Pt5PbSi (space group P4/mmm, #123) | DFT-r2SCAN | interband ε2 (0.5 eV): 14 | interband ε2 (0.75 eV): 18 | interband ε2 (1 eV): 23 | interband ε2 (1.25 eV): 61 | interband ε2 (1.5 eV): 42 | interband ε2 (2 eV): 36
CaCu3Al5 (space group Cmcm, #63) | DFT-r2SCAN | interband ε2 (0.5 eV): 60 | interband ε2 (0.75 eV): 44 | interband ε2 (1 eV): 43 | interband ε2 (1.25 eV): 34 | interband ε2 (1.5 eV): 28 | interband ε2 (2 eV): 26